## C3HfNbTa [Imm2, no. 44]
PET-OMAD-S (machine-learned potential) results
unit cell volume: 136.0 Å³
number of formula units Z: 2

## Li2SnS3 [C2/c]
HSE06+D3 results
unit cell volume: 809.8 Å³
number of atoms in the cell: 48

## AgSn2Sr [Cmcm, no. 63]
r²SCAN results
unit cell volume: 446.4 Å³
number of atoms in the cell: 16
volume per atom: 27.90 Å³

## YZr2N3 [I4/mmm]
r²SCAN results
unit cell volume (12 atoms): 153.7 Å³

## CuF6Si [P-1, no. 2]
PBEsol results
unit cell volume: 89.30 Å³
number of formula units Z: 1

## CoH6LiNa2 [P-3m1, no. 164]
LDA results
unit cell volume (10 atoms): 98.73 Å³

## MgPdBi2 [I4/mmm]
r²SCAN+rVV10 results
unit cell volume: 381.6 Å³
number of atoms in the cell: 16

## H16Na2O12S [P-1, no. 2]
PET-OMat-S+D3(BJ) (machine-learned potential) results
unit cell volume: 525.4 Å³
number of formula units Z: 2

## O6Pb2PoTi [R3m, no. 160]
HSE06 results
unit cell volume (hexagonal axes, Z = 3): 454.2 Å³

## Cd4Hg2SSe4Te [Cm, no. 8]
PBEsol results
unit cell volume (24 atoms): 688.5 Å³
volume per atom: 28.69 Å³

## Co2Na7O6Rb [C2/m, no. 12]
r²SCAN+U results
unit cell volume: 500.2 Å³
number of atoms in the cell: 32

## B2MoTa3 [Amm2, no. 38]
r²SCAN results
unit cell volume: 470.2 Å³
number of formula units Z: 6

## ordered Na0.75Li0.25O [Cm, no. 8]
HSE06 results
unit cell volume: 207.1 Å³
number of atoms in the cell: 16

## Au2CaMg [R-3m, no. 166]
PET-MAD-S 1.6 (machine-learned potential) results
unit cell volume (hexagonal axes): 264.2 Å³
number of atoms in the cell: 12
volume per atom: 22.01 Å³

## CaF6Ni [R-3, no. 148]
MACE-MPA-0 (machine-learned potential) results
unit cell volume (hexagonal axes, Z = 3): 353.9 Å³
volume per atom: 14.75 Å³

## O4Ru2Yb [P2/m, no. 10]
r²SCAN results
unit cell volume (Z = 2): 173.1 Å³

## Pd [R-3m, no. 166]
optB88-vdW results
unit cell volume (hexagonal axes): 139.3 Å³
number of atoms in the cell: 9

## CdS2SeTe3Zn5 [Cm, no. 8]
PBEsol results
unit cell volume: 596.7 Å³
number of atoms in the cell: 24

## Nb3VCr2Co2 [Cmmm]
PET-OMat-S (machine-learned potential) results
unit cell volume (Z = 4): 447.5 Å³
volume per atom: 13.98 Å³

## Li3NbO4 [C2/m, no. 12]
MACE-MPA-0 (machine-learned potential) results
unit cell volume (Z = 2): 156.4 Å³

## Pt2Se5Ta2Te3 [P3m1, no. 156]
rVV10 results
unit cell volume: 298.1 Å³
number of formula units Z: 1

## Ag2Cu [P6_3/mmc, no. 194]
r²SCAN-L results
unit cell volume (Z = 2): 95.56 Å³

## Fe [I4/mmm, no. 139]
PBE results
unit cell volume (2 atoms): 21.82 Å³

## GaInP2 [P3m1, no. 156]
PBE results
unit cell volume: 94.44 Å³
number of formula units Z: 1